Simulation summary

CeVBr6 (space group #12)
functional: r2SCAN+U+rVV10
calculated least direct gap: 0.28 eV